First-principles data

formula, symmetry, functional, result
ZrNbFe4, F-43m, r2SCAN, elastic stiffness C11 254 GPa; elastic stiffness C12 99.0 GPa; elastic stiffness C44 95.0 GPa
Sr4Nb3MoO12, Im-3m, r2SCAN+U, elastic stiffness C11 341 GPa; elastic stiffness C12 98.0 GPa; elastic stiffness C44 67.3 GPa
SrY3In4, P4/mmm, r2SCAN, elastic stiffness C11 103 GPa; elastic stiffness C12 9.8 GPa; elastic stiffness C13 46.4 GPa; elastic stiffness C33 66.0 GPa; elastic stiffness C44 44.7 GPa; elastic stiffness C66 10.0 GPa
Sc2O3, R-3, r2SCAN, elastic stiffness C15 3.0 GPa
MnCuAu2, Pmmn, r2SCAN, elastic stiffness C44 42.1 GPa; elastic stiffness C55 22.9 GPa; elastic stiffness C66 39.2 GPa
Sr2Ca3Ga2, C2/m, r2SCAN, elastic stiffness C46 -1.2 GPa
CeSi5, Immm, r2SCAN, elastic stiffness C44 64.7 GPa; elastic stiffness C55 64.1 GPa; elastic stiffness C66 65.8 GPa
C12H8CaN2O6, P21/c, r2SCAN+rVV10, elastic stiffness C44 21.8 GPa; elastic stiffness C55 6.4 GPa; elastic stiffness C66 11.5 GPa; elastic stiffness C15 1.5 GPa; elastic stiffness C25 0.6 GPa; elastic stiffness C35 7.6 GPa
C21H19N3O4, P1, r2SCAN+rVV10, elastic stiffness C44 8.0 GPa; elastic stiffness C55 7.7 GPa; elastic stiffness C66 6.9 GPa; elastic stiffness C14 0.0 GPa; elastic stiffness C15 0.8 GPa; elastic stiffness C16 0.5 GPa
C12H10N2S2, P21, r2SCAN+rVV10, elastic stiffness C44 4.4 GPa; elastic stiffness C55 2.6 GPa; elastic stiffness C66 12.8 GPa; elastic stiffness C15 -0.2 GPa; elastic stiffness C25 -0.2 GPa; elastic stiffness C35 1.1 GPa
Y3IrI3, P21/m, r2SCAN+rVV10, elastic stiffness C46 -1.4 GPa
Y2Rh4InGe3, P-4m2, r2SCAN, elastic stiffness C11 165 GPa; elastic stiffness C12 133 GPa; elastic stiffness C13 131 GPa; elastic stiffness C33 180 GPa; elastic stiffness C44 38.6 GPa; elastic stiffness C66 61.7 GPa